1. CeCu2BiO2Se2 in P4mm: r2SCAN+SOC (remark: another spin order may be lower) magnetic moment 0.88 μB/formula unit